HfTaGa (space group Fmmm, no. 69) by DFT (r2SCAN) → cell volume (24 atoms) 430.9 Å³
MnGa2S3O (space group P1) by DFT (PBEsol) → volume of the conventional unit cell (7 atoms) 133.3 Å³
RuRh3 (space group I4/mmm, no. 139) by PET-MAD-S 1.6 (machine-learned potential) → unit cell volume 108.6 Å³, number of atoms in the cell 8
EuCd (space group Pnma, no. 62) by DFT (r2SCAN) → cell volume 254.8 Å³, number of atoms in the cell 8
La2InN (space group P63/mmc, no. 194) by PET-OMat-S (machine-learned potential) → cell volume V (8 atoms) 204.7 Å³
Sr4CdHgAs4 (space group Cm, no. 8) by hybrid DFT (HSE06) → unit cell volume 580.1 Å³, number of formula units Z 2
Sr2Au3Ge (space group R-3m) by MACE-MPA-0 (machine-learned potential) → volume of the conventional unit cell (hexagonal axes) 421.6 Å³, number of formula units Z 3
SrCa7Mn6Ti2O23 (space group P1, no. 1) by r²SCAN+U → unit cell volume (39 atoms) 432.9 Å³
Ba4Cu3MnO8 (space group P42/mmc, no. 131) by r²SCAN+U → unit cell volume 494.1 Å³, number of formula units Z 2
CaCo2MnO6 (space group P63/m, no. 176) by DFT (r2SCAN) → unit cell volume (20 atoms) 226.0 Å³
Sr2AgZn (space group Amm2, no. 38) by PET-OMAD-S (machine-learned potential) → cell volume 242.1 Å³, number of atoms in the cell 8
ThNi (space group Pnma) by DFT (r2SCAN) → volume of the conventional unit cell (Z = 8) 342.7 Å³
CsCuCl2F (space group I4/mmm, no. 139) by r²SCAN+U+rVV10 → cell volume 464.4 Å³, number of atoms in the cell 20
monoclinic NiP2 by GAM → volume of the conventional unit cell (12 atoms) 178.6 Å³, volume per atom 14.88 Å³
Pu2Pt2Pb (space group P4/mbm, no. 127) by hybrid DFT (HSE06) → volume of the conventional unit cell 236.3 Å³, number of atoms in the cell 10, volume per atom 23.63 Å³
phenakite (Be2SiO4) by DFT (r2SCAN) → unit cell volume (hexagonal axes) 1109 Å³, number of formula units Z 18
delta-MoN (space group P63mc, no. 186) by SCAN → volume of the unit cell 159.8 Å³, number of formula units Z 8
MgZnSn2As4 (space group Aem2) by SevenNet-0 (machine-learned potential) → unit cell volume 884.6 Å³, number of formula units Z 4, volume per atom 27.65 Å³
SnO2 (space group C2/c, no. 15) by DFT (PBE) → unit cell volume (24 atoms) 403.0 Å³
Hf5GaTe2 (space group I4/mcm, no. 140) by r²SCAN+rVV10 → cell volume 647.4 Å³, number of atoms in the cell 32
Pt2CoAl (space group P4/mmm, no. 123) by DFT (r2SCAN) → cell volume (Z = 1) 55.33 Å³, volume per atom 13.83 Å³
LaClF2 (space group Cmcm, no. 63) by DFT (r2SCAN) → unit cell volume 300.0 Å³, number of formula units Z 4
Lu2Ru2Al (space group Immm) by DFT (r2SCAN) → volume of the unit cell (10 atoms) 190.6 Å³, volume per atom 19.06 Å³
Mg2Hg2SeTe3 (space group Pm) by PET-MAD-S 1.6 (machine-learned potential) → cell volume (8 atoms) 263.3 Å³, volume per atom 32.92 Å³